Calculated properties

Formula	Symmetry	System	Functional	Harmonic phonon heat capacity at 298 K calculated with a machine-learned potential [J/(mol K)]	experiment
YCuSb2	P4/nmm	element: Sb	a learned potential, harmonic, at constant volume, on a structure that the potential relaxed and DFT didn't	96.4	-
Ag4TeS7	R3	-	a learned potential, harmonic, at constant volume, on a structure that the potential relaxed and DFT didn't	276	-
orthorhombic lithium perrhenate (LiReO4)	Cmcm, No. 63	element: Li	a learned potential, harmonic, at constant volume, on a structure that the potential relaxed and DFT didn't	110.4	-
orthorhombic NiTiSi	-	-	a learned potential, harmonic, at constant volume, on a structure that the potential relaxed and DFT didn't	64.2	-
hexagonal Ir3Hf3Ge2Si	P-62m, No. 189	-	a learned potential, harmonic, at constant volume, on a structure that the potential relaxed and DFT didn't	209.7	-
monoclinic Cs4Sb2S5	C2, No. 5	-	a learned potential, harmonic, at constant volume, on a structure that the potential relaxed and DFT didn't	261	-
hexagonal lanthanum fluoride (LaF3)	P63/m, No. 176	-	PET-MAD, harmonic, at constant volume, on a structure that the potential relaxed and DFT didn't	89.2	LaF3 (P-3c1): heat capacity 90.29 J/(mol K) (298 K)
monoclinic ZrSc2As2Se2	P21/m, No. 11	-	PET-MAD, harmonic, at constant volume, on a structure that the potential relaxed and DFT didn't	165.2	-
orthorhombic CoTiP	Pnma, No. 62	-	a learned potential, harmonic, at constant volume, on a structure that the potential relaxed and DFT didn't	63.3	-
cubic SnRh3	Pm-3m, No. 221	-	PET-MAD, harmonic, at constant volume, on a structure that the potential relaxed and DFT didn't	95.6	-
orthorhombic GaPH2Br2	Imm2, No. 44	-	a learned potential, harmonic, at constant volume, on a structure that the potential relaxed and DFT didn't	108.6	-
trigonal Mo9Co7N16	P-3m1, No. 164	-	a learned potential, harmonic, at constant volume, on a structure that the potential relaxed and DFT didn't	582	-
hexagonal cesium hexachlorotantalate (CsTaCl6)	P63mc, No. 186	-	a learned potential, harmonic, at constant volume, on a structure that the potential relaxed and DFT didn't	186.4	-
orthorhombic Al2Ba3As4	Pnma, No. 62	-	a learned potential, harmonic, at constant volume, on a structure that the potential relaxed and DFT didn't	211.5	-
monoclinic ordered K0.2Li0.8Br	P21, No. 4	-	a learned potential, harmonic, at constant volume, on a structure that the potential relaxed and DFT didn't	46.0	-
PbLuInS4	Pnma	element: Pb	a learned potential, harmonic, at constant volume, on a structure that the potential relaxed and DFT didn't	162.4	-
tetragonal VBeRbS4	I-4, No. 82	-	a learned potential, harmonic, at constant volume, on a structure that the potential relaxed and DFT didn't	148.4	-
tetragonal ordered Ba0.2Sr0.8O	I4/mmm, No. 139	-	a learned potential, harmonic, at constant volume, on a structure that the potential relaxed and DFT didn't	45.0	-
monoclinic ZrOF2·6H2O	P2/m, No. 10	-	a learned potential, harmonic, at constant volume, on a structure that the potential relaxed and DFT didn't	268	-
trigonal ReBaO3Cl3	P31c, No. 159	-	a learned potential, harmonic, at constant volume, on a structure that the potential relaxed and DFT didn't	166.4	-
CaRhSi2	Cmcm	element: Rh	a learned potential, harmonic, at constant volume, on a structure that the potential relaxed and DFT didn't	89.6	-
tetragonal AgPd2H2	I4/mmm, No. 139	-	a learned potential, harmonic, at constant volume, on a structure that the potential relaxed and DFT didn't	104.5	-
monoclinic FeK2O3	P21/c, No. 14	element: K	a learned potential, harmonic, at constant volume, on a structure that the potential relaxed and DFT didn't	123.6	-
hexagonal Be2TiScGe2	P63/mmc, No. 194	element: Ge	a learned potential, harmonic, at constant volume, on a structure that the potential relaxed and DFT didn't	123.6	-